First-principles data

When a PtSi(101)/AlGaAs₂(112) [zincblende (110)] junction is calculated with r²SCAN+rVV10, the shortest interatomic distance across the interface is 2.39 angstrom and the interface dipole is 0.22 eV. When a CaIn₂P₂(0001)/Ge(111) junction is calculated with r²SCAN+rVV10, the shortest interatomic distance across the interface is 2.62 angstrom. When a Ti(10-10)/MgO(100) junction is calculated with r²SCAN+rVV10, the shortest interatomic distance across the interface is 2.09 angstrom and the interface dipole is 2.05 eV. We ran r²SCAN+rVV10 on an YNi₂(110)/Ba₂SnO₄(001) junction and found that its shortest interatomic distance across the interface is 2.18 angstrom and its interface dipole is 2.30 eV. When Fd-3m LaMg2(111) on P63/mmc LaSeF(10-12) is calculated with r²SCAN+rVV10, the shortest interatomic distance across the interface is 2.11 angstrom and the interface dipole is 0.53 eV. We ran r²SCAN+rVV10 on a Nb₃Si₂(111)/LaN(100) junction and found that its shortest interatomic distance across the interface is 1.95 angstrom and its interface dipole is 1.89 eV. We ran r²SCAN+rVV10 on a Pt₃Ge(211)/Na₂PtO₂(011) junction and found that its shortest interatomic distance across the interface is 1.92 angstrom and its interface dipole is 3.41 eV. When a Zr₃GeO₈(101)/HgCdTe₂(100) [zincblende (110)] junction is calculated with r²SCAN+rVV10, the shortest interatomic distance across the interface is 2.23 angstrom. When an InAs(100)/cubic CdSe(100) junction, lattice match 3 is calculated with r²SCAN+rVV10, the shortest interatomic distance across the interface is 2.59 angstrom. We ran r²SCAN+rVV10 on Fm-3m Pt(111) on P63mc AlN(11-20) and found that its shortest interatomic distance across the interface is 2.13 angstrom and its interface dipole is 1.23 eV. When Fm-3m Au(111) on Fd-3m La2Zr2O7(110) is calculated with r²SCAN+rVV10, the shortest interatomic distance across the interface is 2.20 angstrom and the interface dipole is 1.41 eV. We ran r²SCAN+rVV10 on a Rh₂P(111)/HfSe₂(0001) junction and found that its shortest interatomic distance across the interface is 2.52 angstrom and its interface dipole is -0.390 eV. We ran r²SCAN+rVV10 on a Zr₅Te₄(110)/CaO(100) junction and found that its shortest interatomic distance across the interface is 2.06 angstrom and its interface dipole is 2.04 eV. When a BiFeO₃(11-20)/BaMg₂Sb₂(10-11) junction is calculated with r²SCAN+rVV10, the shortest interatomic distance across the interface is 1.93 angstrom. We ran r²SCAN+rVV10 on a WC(10-10)/BeO(11-20) junction and found that its shortest interatomic distance across the interface is 1.58 angstrom and its interface dipole is 1.58 eV. We ran r²SCAN+rVV10 on a SiO₂(100) (P4₁2₁2)/rhombohedral Al₂O₃(01-12) junction, lattice match 3 and found that its shortest interatomic distance across the interface is 1.62 angstrom. We ran r²SCAN+rVV10 on a ScSe(100)/K₂S(110) junction, lattice match 2 and found that its shortest interatomic distance across the interface is 2.61 angstrom and its interface dipole is 1.83 eV. We ran r²SCAN+rVV10 on a Ga(001)/Bi₂Se₃O₁₀(110) junction and found that its shortest interatomic distance across the interface is 1.95 angstrom and its interface dipole is -0.17 eV. We ran r²SCAN+rVV10 on a CuAl₂(101)/NiCl₂(0001) junction and found that its shortest interatomic distance across the interface is 3.25 angstrom and its interface dipole is -0.49 eV. When Pm-3m TmAu(100) on Pc Ag2ZnSiO4(010) is calculated with r²SCAN+rVV10, the shortest interatomic distance across the interface is 2.10 angstrom and the interface dipole is -1.49 eV. When a Nb₅B₆(010)/LaSF(001) junction is calculated with r²SCAN+rVV10, the shortest interatomic distance across the interface is 2.46 angstrom and the interface dipole is -0.40 eV. When Fm-3m Fe3Si(111) on Cmc21 Rb2Se3(110) is calculated with r²SCAN+rVV10, the shortest interatomic distance across the interface is 2.39 angstrom and the interface dipole is -0.219 eV. When a SiO₂(110) (I-42d)/BaTe₃(001) junction is calculated with r²SCAN+rVV10, the shortest interatomic distance across the interface is 2.36 angstrom. When a MoP(10-10)/TeO₂(110) junction is calculated with r²SCAN+rVV10, the shortest interatomic distance across the interface is 1.51 angstrom and the interface dipole is 0.89 eV. When an Au(110)/Pb₃O₄(100) junction is calculated with r²SCAN+rVV10, the shortest interatomic distance across the interface is 2.25 angstrom and the interface dipole is 0.280 eV. We ran r²SCAN+rVV10 on a TiAlN₂(001) [rock salt (100)]/hexagonal CdS(10-10) junction and found that its shortest interatomic distance across the interface is 2.46 angstrom and its interface dipole is -3.05 eV. When C2/m NbAs2(20-1) on Fm-3m LiH(100) is calculated with r²SCAN+rVV10, the shortest interatomic distance across the interface is 1.84 angstrom and the interface dipole is 0.861 eV. We ran r²SCAN+rVV10 on a PtSi(011)/Si(111) junction and found that its shortest interatomic distance across the interface is 2.31 angstrom and its interface dipole is -0.0464 eV. When a ScB₂(0001)/AlN(0001)B junction, lattice match 2 is calculated with r²SCAN+rVV10, the shortest interatomic distance across the interface is 2.42 angstrom and the interface dipole is 0.291 eV. When an Ag(111)/ZnSe(111)A junction, lattice match 3 is calculated with r²SCAN+rVV10, the shortest interatomic distance across the interface is 2.68 angstrom and the interface dipole is 0.165 eV. We ran r²SCAN+rVV10 on P3121 GeO2(10-10) on Pnma LaInO3(110) and found that its shortest interatomic distance across the interface is 1.75 angstrom. When a TiSi₂(111) (Fddd)/CdZnTe₂(100) [zincblende (110)] junction is calculated with r²SCAN+rVV10, the shortest interatomic distance across the interface is 2.56 angstrom and the interface dipole is -0.0292 eV.